Y2Pd3RhGe4 in C222, Pd-site In (4-fold site), 1 in every 9 substituted | r²SCAN-L | N(E) within ~0.4 eV of E_F 0.506 states/eV per atom
PdAuIn2 in Immm | PBEsol | N(E) within ~0.4 eV of E_F 0.266 states/eV per atom | highest Γ-point phonon frequency of the simulation cell 150.2 1/cm
triple perovskite Ba3CoNb2O9 | r2SCAN (remark: doubtful: the run may have ended in a false, metastable or unconverged electronic or spin state) | N(E) within ~0.4 eV of E_F 0.228 states/eV per atom | near-E_F spin polarization -99.99 %
Au6Zn2Cu in P-1 | PBEsol | N(E) within ~0.4 eV of E_F 0.297 states/eV per atom | highest Γ-point phonon frequency of the simulation cell 186.8 1/cm
Ir3Co in P-6m2, Pd substituting for Ir (next to 12 Ir), 1 in 27 | r2SCAN | N(E) within ~0.4 eV of E_F 0.971 states/eV per atom | near-E_F spin polarization 2.79 % | total magnetization of the cell 22.35 μB | maximum site-projected spin moment 2.114 μB
Sc3Ga in Pm-3m, Ga-site Si, 12.5% Si doping | r2SCAN | N(E) within ~0.4 eV of E_F 1.334 states/eV per atom
Sn4S6SeTe in P3m1, cell parameters taken from Zr4S6SeTe | HSE06 | N(E) within ~0.4 eV of E_F 0.100 states/eV per atom
Pb7Ga2 in P-31m | r2SCAN | N(E) within ~0.4 eV of E_F 0.466 states/eV per atom